Computed values

In2AlAs2P (space group Cm, no. 8) by PBEsol → unit cell volume (Z = 2) 303.6 Å³, volume per atom 25.30 Å³
SrMnH3 (space group P4/mmm, no. 123) by r2SCAN → unit cell volume (5 atoms) 57.50 Å³
CuAu2F8 (space group P-1, no. 2) by r2SCAN+U+rVV10 → unit cell volume (Z = 1) 145.0 Å³, volume per atom 13.18 Å³
TiNb5N6 (space group R32, no. 155) by PBEsol → unit cell volume (hexagonal axes) 376.4 Å³, number of formula units Z 3
HfTiNbZn (space group P4mm) by PBEsol → unit cell volume 68.86 Å³, number of formula units Z 1
Cr3Fe (space group P63/mmc, no. 194) by PET-OMat-S (machine-learned potential) → unit cell volume 91.12 Å³, number of formula units Z 2, volume per atom 11.39 Å³
In2O3 (space group C2/m, no. 12) by MACE-MPA-0 (machine-learned potential) → unit cell volume (30 atoms) 382.3 Å³, volume per atom 12.74 Å³
Ca4MnO5 (space group I4/m, no. 87) by HSE06 → unit cell volume 263.8 Å³, number of atoms in the cell 20
MnGaGe (space group I4/mmm, no. 139) by PBEsol → unit cell volume (Z = 4) 172.9 Å³
Ir3Sn7 (space group Im-3m, no. 229) by r2SCAN → unit cell volume (Z = 4) 838.0 Å³
La3Pd2Ag (space group R-3c, no. 167) by r2SCAN+D3(BJ)-ATM → unit cell volume (hexagonal axes, Z = 6) 1015 Å³
C30H12S4 (space group P-1, no. 2) by rVV10 → unit cell volume (92 atoms) 1037 Å³
ScAlO3 (space group Cm) by r2SCAN → unit cell volume 214.9 Å³, number of formula units Z 4, volume per atom 10.75 Å³
Ca14CuCdO16 (space group Pmmm, no. 47) by r2SCAN+U → unit cell volume 431.4 Å³, number of formula units Z 1, volume per atom 13.48 Å³
Ba2Bi2Te2S3 (space group P-4m2, no. 115) by r2SCAN+rVV10 → unit cell volume 298.1 Å³, number of atoms in the cell 9
ordered Ta0.5Nb0.5N (space group C2/m, no. 12) by PET-OMat-S (machine-learned potential) → unit cell volume (16 atoms) 176.3 Å³
Ca2Sn (space group P63/mmc, no. 194) by r2SCAN → unit cell volume 180.1 Å³, number of atoms in the cell 6, volume per atom 30.02 Å³
Zn2HgSTe2 (space group P3m1, no. 156) by Stillinger-Weber (force field) → unit cell volume (Z = 1) 160.6 Å³, volume per atom 26.76 Å³
MoW2RuCN (space group Imm2) by SOGGA → unit cell volume 141.2 Å³, number of formula units Z 2, volume per atom 11.76 Å³
PtNiGeSi (space group Pmn21, no. 31) by LDA → unit cell volume (Z = 2) 111.0 Å³
FeZn3Te4 (space group P-42m) by PET-OMat-S (machine-learned potential) → unit cell volume 234.8 Å³, number of formula units Z 1
NiRhF6 (space group R-3) by PBEsol → unit cell volume (hexagonal axes, 24 atoms) 281.0 Å³
ordered Ga0.25Al0.75Sb0.75As0.25 (space group Pmm2, no. 25) by PBEsol → unit cell volume (8 atoms) 219.2 Å³
Li2SnO3 (space group Cmc21) by PBEsol → unit cell volume (24 atoms) 286.2 Å³